- lanthanum gallium selenide LaGaSe3 (space group C2/m, No. 12): r2SCAN+rVV10 shear modulus 25.9 GPa, elastic modulus 67.2 GPa, Poisson ratio (ν) 0.29, ρ 5.62 g/cm^3, incompressibility K 52.7 GPa, universal anisotropic index 0.66
- FeHfZrS5 (space group P21/c): HSE06+D3 formation energy per atom -1.5 eV per atom
- CaPtCuGa2 intermetallic (space group P4/nmm, No. 129): DFT (r2SCAN) average Bader volume of Ca 13.8 Å3, average Bader volume of Pt 27.6 Å3, average Bader volume of Cu 17.3 Å3, average Bader volume of Ga 16.3 Å3
- Pt2AuSn6 (space group P-31m): DFT (r2SCAN) N(EF) with SOC 0.41 per eV per atom
- calcium tin nitride Ca2SnN (space group P21/m, No. 11): hybrid DFT (HSE06) maximum absolute local magnetic moment on Sn (atomic-sphere integration) 0.19 μB
- Ru3V2O10 (space group P42/mnm), double counting: fixed, bands: pbesol, kelvin: 600: PBEsol+DMFT at 600 K with a fixed double counting DMFT magnetic-ion character of the band-edge states (lesser of the two edge values, 0 if there is no gap or a broad band defines it) 0.00 %
- Ag1 Cd1 O8 S2 (space group C2/m, No. 12): DFT (r2SCAN) largest magnetic moment from the spin density integrated over an atomic sphere 0.45 μB
- Br1 Cu6 Ga1 O8 (space group Fm-3m, No. 225): DFT (r2SCAN) mean atomic volume 11 Å3/atom